Simulation summary

Calculations on NdTaO4 (space group P2/c) with r2SCAN yield an elastic stiffness constant C46 of -10.7 GPa. Calculations on BiMg2GaO6 (space group #146) with r2SCAN yield an elastic stiffness constant C11 of 293 GPa, an elastic stiffness constant C12 of 118 GPa, an elastic stiffness constant C13 of 96.2 GPa, an elastic stiffness constant C33 of 270 GPa, an elastic stiffness constant C44 of 83.0 GPa and an elastic stiffness constant C14 of 7.8 GPa. With r2SCAN+rVV10, we obtain for C16H12MnN8 (space group #15) an elastic stiffness constant C46 of 0.0 GPa. With r2SCAN+rVV10, we obtain for La4BiSb2 (space group I-42d) an elastic stiffness constant C11 of 99.0 GPa, an elastic stiffness constant C12 of 22.6 GPa, an elastic stiffness constant C13 of 23.0 GPa, an elastic stiffness constant C33 of 99.9 GPa, an elastic stiffness constant C44 of 23.6 GPa and an elastic stiffness constant C66 of 22.9 GPa. With r2SCAN, we obtain for V12MoSi3 (space group #47) an elastic stiffness constant C44 of 94.3 GPa, an elastic stiffness constant C55 of 81.2 GPa and an elastic stiffness constant C66 of 85.2 GPa. Calculations on Ba8Ag5Au (space group #82) with r2SCAN yield an elastic stiffness constant C16 of -0.1 GPa. With r2SCAN, we obtain for Na2SrSnS4 (space group #161) an elastic stiffness constant C11 of 51.1 GPa, an elastic stiffness constant C12 of 18.1 GPa, an elastic stiffness constant C13 of 17.2 GPa, an elastic stiffness constant C33 of 68.6 GPa, an elastic stiffness constant C44 of 15.1 GPa and an elastic stiffness constant C14 of -2.1 GPa. With r2SCAN+rVV10, we obtain for SrCa2Sn3Te6 (space group #12) an elastic stiffness constant C11 of 103 GPa, an elastic stiffness constant C12 of 10.7 GPa, an elastic stiffness constant C13 of 14.4 GPa, an elastic stiffness constant C22 of 72.5 GPa, an elastic stiffness constant C23 of 41.2 GPa and an elastic stiffness constant C33 of 71.3 GPa. Calculations on ZrTi2Ni4As4 (space group Pm) with r2SCAN yield an elastic stiffness constant C44 of 74.3 GPa, an elastic stiffness constant C55 of 61.5 GPa, an elastic stiffness constant C66 of 80.7 GPa, an elastic stiffness constant C15 of -0.7 GPa, an elastic stiffness constant C25 of 6.4 GPa and an elastic stiffness constant C35 of 10.7 GPa. With r2SCAN, we obtain for MgMn4S8 (space group #166) an elastic stiffness constant C11 of 113 GPa, an elastic stiffness constant C12 of 33.3 GPa, an elastic stiffness constant C13 of 22.5 GPa, an elastic stiffness constant C33 of 64.8 GPa, an elastic stiffness constant C44 of 23.7 GPa and an elastic stiffness constant C14 of -3.2 GPa. Calculations on KTaS5 (space group #14) with r2SCAN yield an elastic stiffness constant C11 of 21.6 GPa, an elastic stiffness constant C12 of 7.1 GPa, an elastic stiffness constant C13 of 15.0 GPa, an elastic stiffness constant C22 of 88.0 GPa, an elastic stiffness constant C23 of 9.9 GPa and an elastic stiffness constant C33 of 29.1 GPa. With r2SCAN, we obtain for YSc5S6 (space group #12) an elastic stiffness constant C11 of 176 GPa, an elastic stiffness constant C12 of 56.1 GPa, an elastic stiffness constant C13 of 80.6 GPa, an elastic stiffness constant C22 of 178 GPa, an elastic stiffness constant C23 of 80.4 GPa and an elastic stiffness constant C33 of 152 GPa. Calculations on Sc4TaRh5 (space group #123) with r2SCAN yield an elastic stiffness constant C11 of 211 GPa, an elastic stiffness constant C12 of 99.0 GPa, an elastic stiffness constant C13 of 137 GPa, an elastic stiffness constant C33 of 176 GPa, an elastic stiffness constant C44 of 59.4 GPa and an elastic stiffness constant C66 of 54.3 GPa. With r2SCAN, we obtain for Y3Pt4Ga2 (space group #12) an elastic stiffness constant C46 of -9.1 GPa. Calculations on TaNbNi2B2 (space group #38) with r2SCAN yield an elastic stiffness constant C44 of 154 GPa, an elastic stiffness constant C55 of 135 GPa and an elastic stiffness constant C66 of 239 GPa. With r2SCAN, we obtain for SrCu2S2 (space group #62) an elastic stiffness constant C11 of 115 GPa, an elastic stiffness constant C12 of 50.0 GPa, an elastic stiffness constant C13 of 62.0 GPa, an elastic stiffness constant C22 of 140 GPa, an elastic stiffness constant C23 of 45.4 GPa and an elastic stiffness constant C33 of 149 GPa. Calculations on YMg2Ru (space group #63) with r2SCAN yield an elastic stiffness constant C11 of 94.6 GPa, an elastic stiffness constant C12 of 58.2 GPa, an elastic stiffness constant C13 of 63.0 GPa, an elastic stiffness constant C22 of 107 GPa, an elastic stiffness constant C23 of 44.7 GPa and an elastic stiffness constant C33 of 91.3 GPa. Calculations on CaBiCr2O8 (space group #22) with r2SCAN+U yield an elastic stiffness constant C44 of 63.3 GPa, an elastic stiffness constant C55 of 36.3 GPa and an elastic stiffness constant C66 of 34.5 GPa. Calculations on Ba3CuSb2O9 (space group #36) with r2SCAN yield an elastic stiffness constant C44 of 58.7 GPa, an elastic stiffness constant C55 of 38.2 GPa and an elastic stiffness constant C66 of 68.8 GPa. With r2SCAN+U, we obtain for AgFe(SO4)2 (space group #12) an elastic stiffness constant C11 of 95.0 GPa, an elastic stiffness constant C12 of 49.5 GPa, an elastic stiffness constant C13 of 27.6 GPa, an elastic stiffness constant C22 of 169 GPa, an elastic stiffness constant C23 of 42.8 GPa and an elastic stiffness constant C33 of 63.9 GPa. With r2SCAN+rVV10, we obtain for damaraite (Pb3O2(OH)Cl) an elastic stiffness constant C11 of 95.9 GPa, an elastic stiffness constant C12 of 16.0 GPa, an elastic stiffness constant C13 of 17.0 GPa, an elastic stiffness constant C22 of 44.8 GPa, an elastic stiffness constant C23 of 24.0 GPa and an elastic stiffness constant C33 of 54.3 GPa. Calculations on In2CrF6 (space group P-1) with r2SCAN+U yield an elastic stiffness constant C11 of 86.1 GPa, an elastic stiffness constant C12 of 37.7 GPa, an elastic stiffness constant C13 of 41.7 GPa, an elastic stiffness constant C22 of 52.8 GPa, an elastic stiffness constant C23 of 33.0 GPa and an elastic stiffness constant C33 of 131 GPa. With r2SCAN, we obtain for Ti4C2O (space group #12) an elastic stiffness constant C11 of 352 GPa, an elastic stiffness constant C12 of 108 GPa, an elastic stiffness constant C13 of 125 GPa, an elastic stiffness constant C22 of 421 GPa, an elastic stiffness constant C23 of 73.0 GPa and an elastic stiffness constant C33 of 368 GPa. With r2SCAN, we obtain for In2RhS4 (space group #74) an elastic stiffness constant C44 of 40.3 GPa, an elastic stiffness constant C55 of 29.3 GPa and an elastic stiffness constant C66 of 15.4 GPa. Calculations on Y3SbO7 (space group Cmcm) with r2SCAN yield an elastic stiffness constant C44 of 105 GPa, an elastic stiffness constant C55 of 102 GPa and an elastic stiffness constant C66 of 87.7 GPa. With r2SCAN+rVV10, we obtain for C16H12O (space group P-1) an elastic stiffness constant C45 of 0.0 GPa, an elastic stiffness constant C46 of 0.1 GPa and an elastic stiffness constant C56 of -0.8 GPa. Calculations on Hf2Co6B (space group #225) with r2SCAN yield an elastic stiffness constant C11 of 321 GPa, an elastic stiffness constant C12 of 173 GPa and an elastic stiffness constant C44 of 122 GPa. With r2SCAN, we obtain for FeRhGe (space group #129) an elastic stiffness constant C11 of 235 GPa, an elastic stiffness constant C12 of 198 GPa, an elastic stiffness constant C13 of 124 GPa, an elastic stiffness constant C33 of 331 GPa, an elastic stiffness constant C44 of 66.2 GPa and an elastic stiffness constant C66 of 134 GPa. Calculations on alpha-aluminum oxyhydroxide with r2SCAN yield an elastic stiffness constant C11 of 343 GPa, an elastic stiffness constant C12 of 95.3 GPa, an elastic stiffness constant C13 of 70.8 GPa, an elastic stiffness constant C22 of 401 GPa, an elastic stiffness constant C23 of 46.0 GPa and an elastic stiffness constant C33 of 256 GPa. With r2SCAN, we obtain for Sr2PtRuO6 (space group C2/m) an elastic stiffness constant C11 of 171 GPa, an elastic stiffness constant C12 of 66.5 GPa, an elastic stiffness constant C13 of 72.2 GPa, an elastic stiffness constant C22 of 252 GPa, an elastic stiffness constant C23 of 136 GPa and an elastic stiffness constant C33 of 269 GPa. With r2SCAN+rVV10, we obtain for C12H12Br2CdN2 (space group #15) an elastic stiffness constant C44 of 1.3 GPa, an elastic stiffness constant C55 of 11.9 GPa, an elastic stiffness constant C66 of 2.4 GPa, an elastic stiffness constant C15 of 6.0 GPa, an elastic stiffness constant C25 of -1.1 GPa and an elastic stiffness constant C35 of 1.9 GPa. Calculations on Co4Ir (space group #87) with r2SCAN yield an elastic stiffness constant C11 of 329 GPa, an elastic stiffness constant C12 of 149 GPa, an elastic stiffness constant C13 of 180 GPa, an elastic stiffness constant C33 of 283 GPa, an elastic stiffness constant C44 of 154 GPa and an elastic stiffness constant C66 of 115 GPa.